Q: What does DFT-r2SCAN give for Y<sub>4</sub>RhS<sub>3</sub> (Cmmm, orthorhombic)?
A: The mean Bader charge (Y) is 1.75 e, the mean Bader charge (Rh) is -2.19 e and the mean Bader charge (S) is -1.61 e.

Task: estimate the DFT-r2SCAN result for Bi<sub>3</sub>ScMo<sub>2</sub>O<sub>12</sub> (C2/c, monoclinic).
Answer: mean Bader charge (Bi) 2.06 e, mean Bader charge (Sc) 2.13 e, mean Bader charge (Mo) 2.73 e and mean Bader charge (O) -1.15 e